formula, symmetry, functional, result
Sr2Ge, Fm-3m, DFT-LDA, lowest optical phonon at the zone centre (negative if imaginary) 120.4 cm⁻¹; mean linear thermal expansion coefficient at 300 K 14.44 10⁻⁶/K; mean Grüneisen parameter at 300 K 1.204; heat capacity at constant pressure at 300 K 74.37 J/(mol K); entropy at 298.15 K 132.81 J/(mol K)
Mn2Nb, Fd-3m, DFT (r2SCAN), energy above hull 55 meV/atom; cohesive energy 4.30 eV/atom; states at Fermi level 1.12 per eV per atom; unenhanced Sommerfeld coefficient 7.89 mJ/(mol K²); density 7.64 g/cm³